DFT results

formula & space group & functional & result \\
\hline
C₃Si₅ & Pm, No. 6 & GFN1-xTB (tight binding) & volume of the conventional unit cell (Z = 1) 109.0 Å³ \\
Si₂CO₆ & C2, No. 5 & DFT-LDA & volume of the conventional unit cell 180.9 Å³; number of atoms in the cell 18 \\
Mo2RuCo3 & R-3m & GGA-PBEsol & volume of the conventional unit cell (hexagonal axes) 223.0 Å³; number of atoms in the cell 18 \\
K₃Ac₃ZrS₈ & R3̄m, No. 166 & r2SCAN+rVV10 & volume of the conventional unit cell (hexagonal axes, Z = 3) 1391 Å³ \\
Ga₈As₅N₃ & I4/mmm, No. 139 & r²SCAN & volume of the conventional unit cell 501.3 Å³; number of atoms in the cell 32 \\
Ca₇CuPt₂O₁₂ & C2, No. 5 & r2SCAN+rVV10 & volume of the conventional unit cell (Z = 2) 545.6 Å³; volume per atom 12.40 Å³ \\
β-SO3 & P21/c & r²SCAN & volume of the conventional unit cell 222.7 Å³; number of atoms in the cell 16 \\
Sc5Si3 & P63/mcm & GGA-PBE & volume of the conventional unit cell (Z = 2) 314.7 Å³ \\
Zr5Co5Bi3 & R3m & r²SCAN & volume of the conventional unit cell (hexagonal axes) 739.8 Å³; number of atoms in the cell 39 \\
LiHS & Ama2, No. 40 & r²SCAN & volume of the conventional unit cell 188.6 Å³; number of formula units Z 4; volume per atom 15.72 Å³ \\
Rb2SbBr5 & Pnma & r2SCAN+rVV10 & volume of the conventional unit cell (32 atoms) 1151 Å³ \\
VZn7 & Fm-3m & GGA-PBEsol & volume of the conventional unit cell 441.6 Å³; number of atoms in the cell 32; volume per atom 13.80 Å³ \\
HfGe₂MoTe₃O₂F₁₆ & P1, No. 1 & r2SCAN+rVV10 & volume of the conventional unit cell (50 atoms) 796.0 Å³ \\
SnCdZnSe₃ & Imm2, No. 44 & PET-OMAD-S (machine-learned potential) & volume of the conventional unit cell (Z = 2) 343.6 Å³ \\
antiperovskite Sr3SnO & Pm-3m & PBEsol0 & volume of the conventional unit cell (5 atoms) 132.0 Å³ \\
MoBi2S & C2/m & r2SCAN+rVV10 & volume of the conventional unit cell (16 atoms) 407.2 Å³ \\
Ga₂SbCl & P6̄m2, No. 187 & rev-vdW-DF2 & volume of the conventional unit cell (Z = 2) 229.1 Å³ \\
W₇Mo & C2/m, No. 12 & RPBE & volume of the conventional unit cell 257.7 Å³; number of formula units Z 2 \\
FeNi2O4 & Fd-3m & PET-OMat-S (machine-learned potential) & volume of the conventional unit cell 585.2 Å³; number of atoms in the cell 56 \\
α-MnMoO4 & C2/m & rVV10 & volume of the conventional unit cell (48 atoms) 685.0 Å³; volume per atom 14.27 Å³ \\
Rb₂Na₃InBr₆ & C2/m, No. 12 & r2SCAN+rVV10 & volume of the conventional unit cell (Z = 2) 756.7 Å³; volume per atom 31.53 Å³ \\
Sr₂BiO₄ & Pbam, No. 55 & r2SCAN+rVV10 & volume of the conventional unit cell 224.0 Å³; number of atoms in the cell 14 \\
Na₂H₂OTe & Pm, No. 6 & MACE-MPA-0 (machine-learned potential) & volume of the conventional unit cell (6 atoms) 112.2 Å³; volume per atom 18.70 Å³ \\
BAsO₃ & P2₁3, No. 198 & r²SCAN & volume of the conventional unit cell (Z = 4) 448.4 Å³ \\